Calculated properties

Within DFT-PBE, CaHf2O5 [Cmcm] is found to have a unit-cell volume of 473.6 Å³ and a number of atoms in the cell of 32.

Within DFT-PBEsol, ScTe [P63/mmc] is found to have a unit-cell volume of 194.8 Å³ and a number of atoms in the cell of 8.

FeSr₂I₆ [Fm3̄m, cubic] was studied in DFT-r2SCAN, where its unit-cell volume equals 1264 Å³, its number of formula units Z equals 4 and its volume per atom equals 35.10 Å³.

Sn₅PbSe₆ [C2/m, monoclinic] was studied in PBE0, where its unit-cell volume (Z = 2) equals 657.4 Å³ and its volume per atom equals 27.39 Å³.

Within MACE-MPA-0 (machine-learned potential), MoTa₂ [P4/mmm, tetragonal] is found to have a unit-cell volume (6 atoms) of 104.1 Å³.

C6H8B2O4 [P-1] was studied in rVV10, where its unit-cell volume equals 177.2 Å³ and its number of formula units Z equals 1.

Ta₃P₅ [Cmcm, orthorhombic] was studied in DFT-r2SCAN (remark: doubtful: this method may have relaxed the cell to another structure than the given one), where its unit-cell volume (32 atoms) equals 605.6 Å³ and its volume per atom equals 18.93 Å³.

NbTa₂O₆ [Immm, orthorhombic] was studied in DFT-r2SCAN, where its unit-cell volume (Z = 4) equals 476.3 Å³.

Mn₂La₄Ca₂ON [I4/mmm, tetragonal] was studied in PET-OMat-S (machine-learned potential), where its unit-cell volume equals 516.5 Å³, its number of atoms in the cell equals 20 and its volume per atom equals 25.82 Å³.

Within r2SCAN+rVV10, C₄H₁₂AgNS₅ [Cc, monoclinic] is found to have a unit-cell volume (Z = 4) of 1125 Å³ and a volume per atom of 12.23 Å³.

Within rSCAN, B1 SiC is found to have a unit-cell volume (8 atoms) of 65.35 Å³ and a volume per atom of 8.168 Å³.

Within r2SCAN+rVV10, PuCs₂Cl₆ [Fm3̄m, cubic] is found to have a unit-cell volume (36 atoms) of 1144 Å³.

Ag₃RhLa₄ [Pmm2, orthorhombic] was studied in DFT-r2SCAN, where its unit-cell volume equals 221.0 Å³ and its number of formula units Z equals 1.

Within DFT (LDA), rock-salt ZnO [Fm-3m] is found to have a unit-cell volume of 74.36 Å³, a number of formula units Z of 4 and a volume per atom of 9.296 Å³.

PtPd₂Fe [Fmmm, orthorhombic] was studied in DFT-PBEsol, where its unit-cell volume (16 atoms) equals 225.8 Å³.

Within PBE+D3(BJ), In₂SSe₂ [P3̄m1, trigonal] is found to have a unit-cell volume (Z = 1) of 123.1 Å³.